Calculated properties

- molybdenum cobalt nickel silicide MoCo$_{2}$NiSi$_{5}$ (space group Cm, No. 8): MACE-MPA-0 (machine-learned potential) cell volume 246.0 Å³, number of atoms in the cell 18
- hafnium titanium carbide HfTi$_{2}$C (space group Cmmm, No. 65): AM05 unit cell volume 121.7 Å³, number of formula units Z 2
- tin monoselenide (space group P$\bar{3}$m1, No. 164): vdW-DF3-opt2 volume of the unit cell (4 atoms) 119.9 Å³
- FrRbK$_{2}$Br$_{3}$Cl (space group Pm, No. 6): PBEsol conventional cell volume 308.4 Å³, number of atoms in the cell 8, volume per atom 38.55 Å³
- silver zirconium fluoride Ag$_{3}$ZrF$_{7}$ (space group Cm, No. 8): SevenNet-0 (machine-learned potential) unit cell volume 355.7 Å³, number of atoms in the cell 22
- PbMg$_{2}$S$_{2}$Se (space group Cmc2$_{1}$, No. 36): PET-MAD-S 1.6 (machine-learned potential) conventional cell volume 647.8 Å³, number of atoms in the cell 24
- dicalcium germanide (space group P6$_{3}$/mmc, No. 194): r²SCAN+rVV10 cell volume (Z = 2) 156.0 Å³
- intermetallic Ti$_{8}$Zn$_{3}$Pt (space group C2/m, No. 12): SOGGA unit cell volume (Z = 2) 372.5 Å³
- RuCrP2 (space group Pmc21): SevenNet-l3i5 (machine-learned potential) volume of the unit cell 103.5 Å³, number of atoms in the cell 8, volume per atom 12.94 Å³
- defect chalcopyrite mercury thiogallate (space group I$\bar{4}$, No. 82): PBEsol volume of the conventional unit cell 314.9 Å³, number of formula units Z 2
- Y$_{4}$AsSe$_{3}$ (space group I4/mmm, No. 139): r2SCAN unit cell volume (Z = 2) 385.8 Å³
- hafnium rhodium silicide HfRhSi$_{2}$ (space group Pnma, No. 62): r2SCAN conventional cell volume (Z = 4) 239.8 Å³
- intermetallic MgPt$_{5}$ (space group Cmmm, No. 65): EAM (force field) volume of the conventional unit cell 185.2 Å³, number of atoms in the cell 12
- NiAs-type IrSn: PBE unit-cell volume (4 atoms) 79.77 Å³
- SnGe$_{2}$SSe$_{5}$ (space group Cm, No. 8): PET-OMat-S+D3(BJ) (machine-learned potential) unit cell volume (Z = 2) 415.7 Å³
- Hg$_{2}$Cd$_{5}$S$_{4}$Se$_{3}$ (space group R3m, No. 160): PBEsol cell volume V (hexagonal axes, 42 atoms) 1111 Å³
- SrCdOTe (space group P63mc): HSE06 cell volume (8 atoms) 208.0 Å³
- intermetallic YMg$_{5}$Ni$_{2}$ (space group Immm, No. 71): r2SCAN unit cell volume 315.5 Å³, number of formula units Z 2
- intermetallic Ag$_{6}$Au$_{2}$In (space group Immm, No. 71): HSE06 cell volume 324.8 Å³, number of formula units Z 2
- CsB(OH)4·2H2O (space group Cc): r2SCAN cell volume (64 atoms) 621.4 Å³
- titanium(II) sulfide (space group P$\bar{6}$m2, No. 187): PBE cell volume V (Z = 1) 29.80 Å³
- zirconium rhenium nickel boride ZrReNi$_{2}$B$_{2}$ (space group Cmmm, No. 65): r2SCAN volume of the unit cell 136.4 Å³, number of atoms in the cell 12
- lanthanum nickel iridium silicide La$_{2}$NiIr$_{4}$Si$_{3}$ (space group P$\bar{4}$m2, No. 115): r2SCAN cell volume V 174.6 Å³, number of atoms in the cell 10
- potassium sodium molybdenum fluoride K$_{2}$NaMoF$_{6}$ (space group Fm$\bar{3}$m, No. 225): PBE unit cell volume 645.4 Å³, number of atoms in the cell 40